Q: What does r2SCAN+rVV10 give for Y2ScZrBi4 (space group P2/m, monoclinic)?
A: The E above hull is 49 meV per atom, the E_coh is 4.50 eV atom⁻¹, the density of states at the Fermi level is 0.34 per eV per atom, the unrenormalized Sommerfeld coefficient γ0 is 6.48 mJ/(mol K²), the density is 8.32 g cm⁻³ and the DFT+SOC formation energy is -0.843 eV atom⁻¹.

Task: estimate the r2SCAN result for Sr2Pt3Zn4Al (space group P-4m2, tetragonal).
Answer: E above hull 84 meV per atom, E_coh 3.67 eV atom⁻¹, density of states at the Fermi level 0.40 per eV per atom, unrenormalized Sommerfeld coefficient γ0 9.3 mJ/(mol K²), density 8.91 g cm⁻³ and DFT+SOC formation energy -0.632 eV atom⁻¹

Q: What does r2SCAN give for SrHg (space group Pm-3m)?
A: The E above hull is 0.0 meV per atom, the E_coh is 1.71 eV atom⁻¹, the density of states at the Fermi level is 0.62 per eV per atom, the unrenormalized Sommerfeld coefficient γ0 is 2.94 mJ/(mol K²), the density is 7.66 g cm⁻³ and the DFT+SOC formation energy is -0.640 eV atom⁻¹.

Q: What does r2SCAN give for PdAuGa4 (space group I41/amd)?
A: The E above hull is 3 meV per atom, the E_coh is 3.49 eV atom⁻¹, the density of states at the Fermi level is 0.35 per eV per atom, the unrenormalized Sommerfeld coefficient γ0 is 4.98 mJ/(mol K²), the density is 8.91 g cm⁻³ and the DFT+SOC formation energy is -0.351 eV atom⁻¹.

Task: estimate the r2SCAN result for Ni8GaAs2 (space group Immm).
Answer: E above hull 36 meV per atom, E_coh 4.38 eV atom⁻¹, density of states at the Fermi level 0.48 per eV per atom, unrenormalized Sommerfeld coefficient γ0 12.5 mJ/(mol K²) and density 8.94 g cm⁻³

Task: estimate the r2SCAN result for Cr3Al2B2 (space group Cmmm, orthorhombic).
Answer: E above hull 11 meV per atom, E_coh 4.62 eV atom⁻¹, density of states at the Fermi level 0.40 per eV per atom, unrenormalized Sommerfeld coefficient γ0 6.58 mJ/(mol K²) and density 5.08 g cm⁻³

Q: What does r2SCAN give for Sr6Ca2Mg (space group P42/mnm)?
A: The E above hull is 55 meV per atom, the E_coh is 1.82 eV atom⁻¹, the density of states at the Fermi level is 1.16 per eV per atom, the unrenormalized Sommerfeld coefficient γ0 is 24.66 mJ/(mol K²) and the density is 2.37 g cm⁻³.

Task: estimate the r2SCAN result for Zr6AuIn (space group Pm-3, cubic).
Answer: E above hull 1 meV per atom, E_coh 5.33 eV atom⁻¹, density of states at the Fermi level 0.89 per eV per atom, unrenormalized Sommerfeld coefficient γ0 16.80 mJ/(mol K²), density 8.28 g cm⁻³ and DFT+SOC formation energy -0.352 eV atom⁻¹

Q: What does r2SCAN give for ScMgIn (space group P-62m, hexagonal)?
A: The E above hull is 18 meV per atom, the E_coh is 3.08 eV atom⁻¹, the density of states at the Fermi level is 0.17 per eV per atom, the unrenormalized Sommerfeld coefficient γ0 is 1.23 mJ/(mol K²) and the density is 4.46 g cm⁻³.

Q: What does r2SCAN+rVV10 give for Na2PaPuTe4 (space group P2/m, monoclinic)?
A: The E above hull is 6 meV per atom, the E_coh is 4.09 eV atom⁻¹, the density of states at the Fermi level is 0.66 per eV per atom, the unrenormalized Sommerfeld coefficient γ0 is 12.48 mJ/(mol K²), the density is 6.63 g cm⁻³ and the DFT+SOC formation energy is -1.206 eV atom⁻¹.

Q: What does r2SCAN give for LaPtGa2 (space group Cmcm, orthorhombic)?
A: The E above hull is 0.0 meV per atom, the E_coh is 4.84 eV atom⁻¹, the density of states at the Fermi level is 0.60 per eV per atom, the unrenormalized Sommerfeld coefficient γ0 is 5.68 mJ/(mol K²), the density is 9.23 g cm⁻³ and the DFT+SOC formation energy is -1.007 eV atom⁻¹.

Q: What does r2SCAN give for BaScZn10 (space group Pmmm, orthorhombic)?
A: The E above hull is 79 meV per atom, the E_coh is 1.93 eV atom⁻¹, the density of states at the Fermi level is 0.33 per eV per atom, the unrenormalized Sommerfeld coefficient γ0 is 9.4 mJ/(mol K²) and the density is 6.58 g cm⁻³.

Task: estimate the r2SCAN result for Sr2Ag3AuGa4 (space group P-4m2).
Answer: E above hull 54 meV per atom, E_coh 3.08 eV atom⁻¹, density of states at the Fermi level 0.43 per eV per atom, unrenormalized Sommerfeld coefficient γ0 10.2 mJ/(mol K²), density 7.45 g cm⁻³ and DFT+SOC formation energy -0.392 eV atom⁻¹

Q: What does r2SCAN give for SrCa2Ni9 (space group R-3m, rhombohedral)?
A: The E above hull is 26 meV per atom, the E_coh is 4.05 eV atom⁻¹, the density of states at the Fermi level is 0.69 per eV per atom, the unrenormalized Sommerfeld coefficient γ0 is 19.6 mJ/(mol K²) and the density is 6.62 g cm⁻³.

Q: What does r2SCAN give for CsRe(CN)3 (space group Fm-3m)?
A: The E above hull is 0.0 meV per atom, the E_coh is 5.89 eV atom⁻¹, the density of states at the Fermi level is 0.19 per eV per atom, the unrenormalized Sommerfeld coefficient γ0 is 3.68 mJ/(mol K²), the density is 4.62 g cm⁻³ and the DFT+SOC formation energy is -0.207 eV atom⁻¹.

Q: What does r2SCAN give for Mn3Co20B6 (space group Fm-3m)?
A: The E above hull is 44 meV per atom, the E_coh is 5.01 eV atom⁻¹, the density of states at the Fermi level is 0.75 per eV per atom, the unrenormalized Sommerfeld coefficient γ0 is 51.3 mJ/(mol K²) and the density is 8.23 g cm⁻³.

Q: What does r2SCAN give for Mg2Ag5Zn2 (space group P-6m2, hexagonal)?
A: The E above hull is 29 meV per atom, the E_coh is 2.40 eV atom⁻¹, the density of states at the Fermi level is 0.27 per eV per atom, the unrenormalized Sommerfeld coefficient γ0 is 5.76 mJ/(mol K²) and the density is 7.83 g cm⁻³.

Task: estimate the r2SCAN result for YMn2Al10 (space group Cmcm).
Answer: E above hull 0.0 meV per atom, E_coh 3.87 eV atom⁻¹, density of states at the Fermi level 0.37 per eV per atom, unrenormalized Sommerfeld coefficient γ0 11.3 mJ/(mol K²) and density 3.72 g cm⁻³

Task: estimate the r2SCAN result for Gd3CoNi (space group C2/m, monoclinic).
Answer: E above hull 19 meV per atom, E_coh 4.43 eV atom⁻¹, density of states at the Fermi level 0.79 per eV per atom, unrenormalized Sommerfeld coefficient γ0 9.35 mJ/(mol K²) and density 8.41 g cm⁻³

Task: estimate the r2SCAN result for Zr2NiPt (space group Amm2, orthorhombic).
Answer: E above hull 14 meV per atom, E_coh 6.25 eV atom⁻¹, density of states at the Fermi level 0.46 per eV per atom, unrenormalized Sommerfeld coefficient γ0 4.36 mJ/(mol K²), density 10.07 g cm⁻³ and DFT+SOC formation energy -0.818 eV atom⁻¹

Task: estimate the r2SCAN result for CrFe4Co10Ge5 (space group R-3m, rhombohedral).
Answer: E above hull 0.0 meV per atom, E_coh 4.63 eV atom⁻¹, density of states at the Fermi level 0.20 per eV per atom, unrenormalized Sommerfeld coefficient γ0 9.6 mJ/(mol K²) and density 8.82 g cm⁻³

Task: estimate the r2SCAN result for NbVAs (space group Pnma, orthorhombic).
Answer: E above hull 0.0 meV per atom, E_coh 5.30 eV atom⁻¹, density of states at the Fermi level 0.64 per eV per atom, unrenormalized Sommerfeld coefficient γ0 4.53 mJ/(mol K²) and density 7.98 g cm⁻³

Q: What does r2SCAN give for Y3Ru4Ge13 (space group Pm-3n, cubic)?
A: The E above hull is 62 meV per atom, the E_coh is 4.82 eV atom⁻¹, the density of states at the Fermi level is 0.31 per eV per atom, the unrenormalized Sommerfeld coefficient γ0 is 14.6 mJ/(mol K²) and the density is 7.37 g cm⁻³.
Measurements on it find a Sommerfeld coefficient of 7.08 mJ/(mol K²) (cubic Pm3n, single crystal, heat capacity).

Q: What does r2SCAN+rVV10 give for La4Bi2Sb (space group I-42d, tetragonal)?
A: The E above hull is 17 meV per atom, the E_coh is 4.74 eV atom⁻¹, the density of states at the Fermi level is 0.93 per eV per atom, the unrenormalized Sommerfeld coefficient γ0 is 15.33 mJ/(mol K²), the density is 7.73 g cm⁻³ and the DFT+SOC formation energy is -1.185 eV atom⁻¹.

Q: What does r2SCAN give for PtZn2Ga (space group P6_3/mmc, hexagonal)?
A: The E above hull is 2 meV per atom, the E_coh is 3.33 eV atom⁻¹, the density of states at the Fermi level is 0.21 per eV per atom, the unrenormalized Sommerfeld coefficient γ0 is 1.92 mJ/(mol K²), the density is 10.51 g cm⁻³ and the DFT+SOC formation energy is -0.456 eV atom⁻¹.

Task: estimate the r2SCAN result for Ba2ScTiS6 (space group R-3m, rhombohedral).
Answer: E above hull 104 meV per atom, E_coh 4.99 eV atom⁻¹, density of states at the Fermi level 0.52 per eV per atom, unrenormalized Sommerfeld coefficient γ0 12.3 mJ/(mol K²) and density 3.88 g cm⁻³

Q: What does r2SCAN give for half-Heusler HfIrAs (space group F-43m, cubic)?
A: The E above hull is 0.0 meV per atom, the E_coh is 6.45 eV atom⁻¹, the density of states at the Fermi level is 0.005 per eV per atom, the unrenormalized Sommerfeld coefficient γ0 is 0.036 mJ/(mol K²), the density is 13.05 g cm⁻³ and the DFT+SOC formation energy is -0.995 eV atom⁻¹.

Task: estimate the r2SCAN result for Y3Pd2Ga7 (space group Cmmm, orthorhombic).
Answer: E above hull 48 meV per atom, E_coh 4.11 eV atom⁻¹, density of states at the Fermi level 0.40 per eV per atom, unrenormalized Sommerfeld coefficient γ0 11.3 mJ/(mol K²) and density 6.92 g cm⁻³

Q: What does r2SCAN give for Sc4MgPdGa2 (space group R-3m)?
A: The E above hull is 33 meV per atom, the E_coh is 4.05 eV atom⁻¹, the density of states at the Fermi level is 0.42 per eV per atom, the unrenormalized Sommerfeld coefficient γ0 is 7.84 mJ/(mol K²) and the density is 4.84 g cm⁻³.

Q: What does r2SCAN give for V6AuSn (space group Amm2, orthorhombic)?
A: The E above hull is 45 meV per atom, the E_coh is 4.43 eV atom⁻¹, the density of states at the Fermi level is 0.63 per eV per atom, the unrenormalized Sommerfeld coefficient γ0 is 11.92 mJ/(mol K²), the density is 8.49 g cm⁻³ and the DFT+SOC formation energy is -0.103 eV atom⁻¹.

Task: estimate the r2SCAN+rVV10 result for Sm3Bi7 (space group Immm) (remark: 4f levels left out).
Answer: E above hull 24 meV per atom, density of states at the Fermi level 0.54 per eV per atom, unrenormalized Sommerfeld coefficient γ0 12.8 mJ/(mol K²), density 10.25 g cm⁻³ and DFT+SOC formation energy -0.690 eV atom⁻¹

Task: estimate the r2SCAN result for Y5PtGa2 (space group I4/mcm, tetragonal).
Answer: E above hull 61 meV per atom, E_coh 4.72 eV atom⁻¹, density of states at the Fermi level 0.77 per eV per atom, unrenormalized Sommerfeld coefficient γ0 14.48 mJ/(mol K²), density 6.43 g cm⁻³ and DFT+SOC formation energy -0.720 eV atom⁻¹